At the DFT-PBEsol level, GeTiO3 [Amm2, no. 38] shows a unit cell volume (Z = 2) of 120.0 Å³. At the SCAN level, Nb3Co2NiSi3 [P3m1] shows a unit cell volume (9 atoms) of 135.6 Å³. According to r²SCAN+rVV10, Cs3Ba2SbBr4 [R-3m] has a unit cell volume (hexagonal axes, Z = 3) of 1342 Å³. According to DFT-HSE06, MnAs4 [P-1] has a volume of the conventional unit cell of 178.1 Å³ and a number of formula units Z of 2. According to DFT-PBE, WNbMo2 [Fm-3m, no. 225] has a cell volume V (Z = 4) of 261.5 Å³. According to r²SCAN+D4, corundum-type V2O3 [R-3c, no. 167] has a cell volume (hexagonal axes) of 294.9 Å³ and a number of formula units Z of 6. At the DFT-r2SCAN level, Sr3CaAg8 [Cm] shows a conventional cell volume of 598.0 Å³ and a number of formula units Z of 2. According to MACE-MPA-0 (machine-learned potential), Cu2MgZnP4O14 [C2, no. 5] has a unit cell volume of 499.3 Å³, a number of formula units Z of 2 and a volume per atom of 11.35 Å³. According to DFT-PBEsol, Ba3ZrSn2O9 [P4/mmm, no. 123] has a volume of the conventional unit cell (Z = 1) of 213.2 Å³ and a volume per atom of 14.21 Å³. According to BLYP, Mg2NiAg [Fm-3m, no. 225] has a volume of the conventional unit cell of 269.5 Å³ and a number of atoms in the cell of 16. According to HSEsol, LiSrAs [P-6m2, no. 187] has a unit cell volume (Z = 1) of 70.32 Å³ and a volume per atom of 23.44 Å³. At the PET-MAD-S 1.6 (machine-learned potential) level, CaZn2P2 [P-3m1, no. 164] shows a cell volume V (5 atoms) of 95.22 Å³. According to DFT-r2SCAN, NiGaSn [F-43m, no. 216] has a cell volume of 206.4 Å³ and a number of atoms in the cell of 12. At the DFT-PBEsol level, sulvanite Cu3NbTe4 shows a volume of the conventional unit cell of 201.4 Å³ and a number of atoms in the cell of 8. At the DFT-PBEsol level, Sb4SeTe5 [Imm2, no. 44] shows a volume of the unit cell of 594.8 Å³, a number of formula units Z of 2 and a volume per atom of 29.74 Å³. At the DFT-r2SCAN level, Ca2CoO4 [I4/mmm] shows a volume of the unit cell of 157.2 Å³ and a number of atoms in the cell of 14.